When the IrSi(011)–V(110) interface is calculated with r²SCAN+rVV10 (remark: this method failed its lab check), the work of separation is 4.73 J/m², the work of adhesion (at most twice the metal's surface energy) is 4.73 J/m² and the contact angle is 52 degrees.

We ran HSEsol on cubic Li3Ga (space group Fm-3m, No. 225) ((110) biaxial strain, ε = -2.4%) and found that its lowest optical phonon at the zone centre (negative if imaginary) is 213.5 cm⁻¹.

We ran r²SCAN+rVV10 on triclinic C16H15F3N2S (space group P-1, No. 2) and found that its mean electron mass is 14.00 m_e.

When fluorite-type platinum dialuminide (space group Fm-3m, No. 225) (uniaxial strain ∥ [111]: +2.4%) is calculated with SevenNet-l3i5 (machine-learned potential), the energy relative to the unstrained cell is 1.360 meV/atom and the uniaxial stress, positive in tension is 0.992 GPa.

We ran r²SCANh on rhombohedral AsI3 (arsenous iodide) (space group R-3, No. 148) and found that its energy of formation is -0.2 eV/atom. Experimentally, it has a formation enthalpy of -13.7 kcal/mol, or -0.149 eV/atom (298 K).

When tetragonal Zr2AgZn (space group P4/mmm, No. 123) is calculated with r2SCAN, the shear modulus is 31.2 GPa, the Young's modulus is 85.4 GPa, the Poisson ratio is 0.37, the density is 7.75 g/cm³, the hydrostatic bulk modulus is 108 GPa and the universal anisotropy index is 2.8.

We ran r2SCAN on the point defect Lu_Zr in monoclinic AgFeZr2F11 (space group C2/m, No. 12) (1 out of 4) (remark: doubtful) and found that its substitution energy is -0.5 eV.

We ran r²SCAN+rVV10 on KNH2SeO3 (space group P21/c) and found that its energy of formation is -0.9 eV/atom.

When orthorhombic NaGeNO (space group Pmmn, No. 59) is calculated with HSE06, the lowest optical phonon at the zone centre (negative if imaginary) is -257.6 cm⁻¹.

We ran r2SCAN on orthorhombic Sn2(PO4)Cl (stannous chlorophosphate) (space group Ama2, No. 40) and found that its highest polar longitudinal frequency is 1117 cm-1.

When monoclinic MgCoZn12 (space group C2/m, No. 12) is calculated with r2SCAN, the nearest neighbours (Co–Zn) is 2.54 Å, the nearest neighbours (Zn–Zn) is 2.56 Å and the nearest neighbours (Mg–Co) is 2.69 Å.

When cubic Ba4Ga6O12S (space group I-43m, No. 217) is calculated with PBEsol, the theoretical band gap is 2.3 eV.